Computed values

Calculations on K in No. 225 with DFT-PBEsol yield a density of 0.915 g/cm³. Experimentally, K (bcc, Im-3m) has a density of 0.86 g/cm³. Calculations on SrPbSe2 in No. 123 with DFT-PBEsol yield a density of 6.453 g/cm³, a mean distance to the nearest neighbour of 3.075 Å, a mean distance from Sr to its 6 nearest neighbours of 3.077 Å and a mean distance from Pb to its 6 nearest neighbours of 3.077 Å. Calculations on Tl4BaV2O8 in I41/a with DFT-r2SCAN yield a density of 6.90 g/cm³, an energy above competing phases of 34 meV/atom and a cohesive energy of 4.90 eV/atom. With DFT-PBE, we obtain for Na4GeSe4 in P-421c a density of 3.29 g/cm³, an energy above competing phases of -11 meV/atom and a cohesive energy of 2.96 eV/atom. With DFT-PBE, we obtain for Ag2Te in No. 221 a density of 1.94 g/cm³, an energy above competing phases of 299 meV/atom and a cohesive energy of 2.25 eV/atom. In experiments on Ag2Te (P21/c), the cohesive energy is 2.82 eV per atom (heats of formation). In experiments on Ag2Te (hessite, P21/c), the density is 8.5 g/cm³. Calculations on KAlGe in P4/nmm with DFT-r2SCAN yield a density of 3.02 g/cm³, an energy above competing phases of -85 meV/atom, a cohesive energy of 3.05 eV/atom and a states at Fermi level of 0.15 per eV per atom. Calculations on CaPdGeSi2 in No. 107 with DFT-PBEsol yield a density of 5.06 g/cm³ and a states at Fermi level of 0.30 per eV per atom. Calculations on Tl3SeF in No. 161 with DFT-r2SCAN yield a density of 8.24 g/cm³ and a cohesive energy of 2.88 eV/atom. With DFT-r2SCAN, we obtain for La2Pd2AgAl5 in No. 72 a density of 5.98 g/cm³, an energy above competing phases of 9 meV/atom, a cohesive energy of 4.39 eV/atom and a states at Fermi level of 0.46 per eV per atom. Calculations on Hg2Ti5O12 in No. 5 with DFT-PBE yield a density of 1.28 g/cm³, an energy above competing phases of 120 meV/atom and a cohesive energy of 5.74 eV/atom. Calculations on Cs5Rb2Ni2F11 in No. 139 with DFT-r2SCAN yield a density of 4.77 g/cm³, an energy above competing phases of 5 meV/atom and a cohesive energy of 3.94 eV/atom. With DFT-PBEsol, we obtain for Li2CuSi2 in No. 141 a density of 3.27 g/cm³ and a states at Fermi level of 0.22 per eV per atom. Calculations on BaCuH3 in I4/mcm with DFT-r2SCAN yield a density of 5.51 g/cm³, a cohesive energy of 2.95 eV/atom and a states at Fermi level of 0.049 per eV per atom. Calculations on Li2Hg3PbBi4 in P4/mmm with DFT-r2SCAN yield a density of 10.26 g/cm³, an energy above competing phases of 63 meV/atom, a cohesive energy of 1.76 eV/atom and a states at Fermi level of 0.42 per eV per atom. Calculations on Li2Ni3VO8 in No. 160 with DFT-r2SCAN yield a density of 4.63 g/cm³, an energy above competing phases of 133 meV/atom and a cohesive energy of 4.82 eV/atom. With DFT-r2SCAN, we obtain for thortveitite-type Ca2As2O7 a density of 3.59 g/cm³, an energy above competing phases of 9 meV/atom and a cohesive energy of 4.98 eV/atom. With DFT-r2SCAN, we obtain for Nb2V3Si3 in No. 72 a density of 6.20 g/cm³, a cohesive energy of 5.74 eV/atom and a states at Fermi level of 0.50 per eV per atom. With DFT-r2SCAN, we obtain for MnO in No. 216 a density of 4.61 g/cm³, an energy above competing phases of -88 meV/atom and a cohesive energy of 4.95 eV/atom. In the lab, MnO (Fm-3m) shows a density of 5.43 g/cm³ (293 K) and a cohesive energy of 219 kcal/mol (six-coordinate structure). Calculations on RbCr2F6 in No. 5 with DFT-r2SCAN yield a density of 3.67 g/cm³, an energy above competing phases of 18 meV/atom and a cohesive energy of 4.45 eV/atom. Calculations on Tl2MoO4 in No. 164 with DFT-PBE yield a density of 6.33 g/cm³, an energy above competing phases of 8 meV/atom and a cohesive energy of 4.84 eV/atom. With DFT-r2SCAN, we obtain for Sc3PtO in No. 221 (no spin) a density of 7.16 g/cm³, a cohesive energy of 5.99 eV/atom and a states at Fermi level of 1.163 per eV per atom. Calculations on HfZr2B6 in No. 191 with DFT-r2SCAN yield a density of 7.74 g/cm³, an energy above competing phases of 1 meV/atom, a cohesive energy of 7.16 eV/atom and a states at Fermi level of 0.08 per eV per atom. Calculations on CuNiO2 in No. 63 with DFT-r2SCAN yield a density of 6.68 g/cm³, an energy above competing phases of 21 meV/atom and a cohesive energy of 4.50 eV/atom. Calculations on La2SnS5 in No. 55 with DFT-r2SCAN yield a density of 5.07 g/cm³, an energy above competing phases of -13 meV/atom and a cohesive energy of 5.01 eV/atom.